Simulation summary

## NaGaC2N4 (Pnma)
r2SCAN+rVV10 results
enthalpy of formation: -0.31 eV atom⁻¹

## IrNi2Fe (P4/mmm)
r²SCAN results
mean atoms-in-molecules (AIM) basin volume for Fe: 9.7 Å3
mean atoms-in-molecules (AIM) basin volume for Ni: 10.7 Å3
mean atoms-in-molecules (AIM) basin volume for Ir: 17.0 Å3

## Al3Ru (P-3m1)
WC results
computed energy band gap: 0.00 eV

## RbSiNH4F14 (I-4)
r²SCAN results
density ρ: 2.54 g/cm³
formation energy with respect to competing phases: 25 meV/atom
atomization energy per atom: 3.40 eV atom⁻¹

## melt-quenched amorphous Si0.4286N0.5714, Ti dopant on a Si site (Ti_Si), mean over sites
HSE results
remark: this method failed its lab check in oxides; a learned potential made the glass; only 1 of 6 sites gave a value
U_eff (q = -1): 0.28 eV

## SnAl2Sc (I4/mmm)
r²SCAN results
abs. cross section per particle volume (small sphere in water, 400–700 nm): 8.7 μm²/μm³
abs. cross section per particle volume (small sphere in water, 700–1350 nm): 3.5 μm²/μm³

## WRh2Co (Ama2)
GGA-PBEsol results
magnetic moment per atom: 0.15 Bohr magnetons per atom

## WSeTe/PtTe2 bilayer
r2SCAN+rVV10 results
interlayer binding energy: 15.59 meV Å⁻²
interfacial distance: 3.912 Å
interfacial dipole: -0.141 eV

## In2Ag2Mg5 (Cmce)
r²SCAN results
ε2 at 3 eV excluding the intraband (Drude) term: 4.3
ε2 at 5 eV excluding the intraband (Drude) term: 1.2

## C40H24N6O8Zn2 (P-1)
r2SCAN+rVV10 results
cell volume per atom: 9.7 A^3/atom

## Cs3NpO4(OH)2·3H2O (C2/c)
r²SCAN results
2p-projected electron count per O site in the occupied bands: 4.8
band center ε_2p − E_VBM of occupied O states: -2.47 eV
1s-projected electron count per H site in the occupied bands: 0.4
band center ε_1s − E_VBM of occupied H states: -6.59 eV

## P-3m1 La2O2Se(0001) on C2/m As2Te3(001)
r2SCAN+rVV10 with HSE06 band edges results
ΔEv (La2O2Se relative to As2Te3): -0.26 eV
ΔEc (La2O2Se relative to As2Te3): 2.33 eV